RbSrCaO6I (R3), at 2.5 GPa by r2SCAN => volume change -3.714 %
AgIn3Sb3 (I4mm), at 1.5 GPa by PBEsol => volume change -2.490 %
Al₄N₃P (No. 156), at 3 GPa by r2SCAN => volume change -1.815 %